First-principles data

Compound, Space group, Method, EFG Vzz (Ni) [×10²¹ V/m²], Nickel electric field gradient (EFG) asymmetry parameter, Size of the Ni NMR quadrupolar coupling CQ [MHz], Highest NQR transition frequency for Ni [MHz], EFG Vzz (Pd) [×10²¹ V/m²], EFG Vzz (S) [×10²¹ V/m²]
PdNi₂S₄, Fd-3m, r²SCAN, -1.36, 0.00, 5.31, 2.66, 0.00, 1.62